DFT results

PBEsol gives CaRuPb$_{2}$O$_{6}$ (R$\bar{3}$) a transverse speed of sound in a polycrystal of 2.278 km/s and an elastic Debye temperature of 319.0 K. r2SCAN+U predicts that chromium(III) tetraphosphate (Cr$_{2}$P$_{4}$O$_{13}$) (P2$_{1}$/c) has an elastic constant (C11) of 151 GPa, an elastic constant (C12) of 61.2 GPa, an elastic constant (C13) of 32.2 GPa, an elastic constant (C22) of 135 GPa, an elastic constant (C23) of 11.7 GPa and an elastic constant (C33) of 147 GPa. r2SCAN+U gives Fe$_{2}$OsO$_{6}$ (Pbcn) a magnetic moment of 0.00 μB per atom. r2SCAN gives CrFeGaC (P-3m1) (remark: metallic, and in good metals electrons carry most of the heat) a bulk over shear modulus of 1.66, a longitudinal sound speed of 6.46 km/s, a transverse sound speed of 3.74 km/s, a mean sound speed of 4.15 km/s, a Debye temperature of 549 K and a minimum lattice thermal conductivity of 1.5 W/(m K). r2SCAN+D3(BJ) predicts that Hf$_{3}$Te$_{2}$ (I4/mmm) ((001) in-plane biaxial strain of +1.5%, no out-of-plane cell relaxation) has a lowest optical phonon at the zone centre (negative if imaginary) of 57.07 cm⁻¹. r2SCAN gives Sc$_{3}$Cu$_{2}$ (P4/mbm) a formation energy of -0.16 eV per atom. r2SCAN+rVV10 predicts that Sr$_{3}$Sn$_{2}$As$_{4}$ (P2$_{1}$/c) has an electron mass (normal to the bc plane) of 0.35 m_e, an electron mass (along c) of 0.51 m_e and an electron mass (along b) of 1.7 m_e. r2SCAN+rVV10 predicts that melt-quenched amorphous SnGeTeSe (atomic ratio Sn:Ge:Te:Se = 11:24:27:38) (remark: a learned potential made the glass) has a harmonic heat capacity (500 K) of 0.259 J/(g K) and a harmonic heat capacity (600 K) of 0.260 J/(g K). r2SCAN predicts that K$_{2}$Zr$_{2}$O$_{5}$ (Pnna) has a formation energy of -3.07 eV per atom. r2SCAN predicts that C on N's site next to N on O's site in Si2N2O (Cmc21) has a transition level above valence band (+2/+1) of -0.56 eV, a transition level above valence band (+1/0) of 0.20 eV, a transition level above valence band (0/-1) of 1.43 eV and a transition level above valence band (-1/-2) of 2.85 eV. WC gives LiCo$_{2}$Si (Fm$\bar{3}$m) (remark: doubtful: it includes the strain energy of another functional's geometry) a formation energy of -0.43 eV per atom. r2SCAN+rVV10 with HSE06 band edges predicts that a Se-on-S antisite defect in Ge$_{2}$SeS (P2$_{1}$/m) (at the defect's most favorable μ limit) has a formation energy with Fermi level in mid gap of 0.08 eV. r2SCAN+rVV10 predicts that Y$_{2}$CdS$_{4}$ thiospinel has a mean phonon frequency (Y) of 149 cm-1, a mean phonon frequency (Cd) of 98 cm-1 and a mean phonon frequency (S) of 233 cm-1. r2SCAN predicts that Cm$_{3}$AsS$_{5}$Cl$_{2}$ (Cc) has a mean Bader charge (Cm) of 1.94 e, a mean Bader charge (As) of 0.82 e, a mean Bader charge (S) of -1.03 e and a mean Bader charge (Cl) of -0.74 e. r2SCAN with HSE06 band edges predicts that interstitial H in MgAl$_{2}$TiO$_{6}$ (R3) (at the defect's most favorable μ limit) has a formation energy with Fermi level at valence band top (charge +1) of -1.77 eV, a formation energy with Fermi level at valence band top (charge 0) of 2.61 eV and a formation energy with Fermi level at valence band top (charge -1) of 6.74 eV. SevenNet-l3i5 (machine-learned potential) gives MgBePb$_{2}$As$_{4}$ (I$\bar{4}$) (remark: without LO-TO splitting) a highest zone-center phonon of 496 cm⁻¹.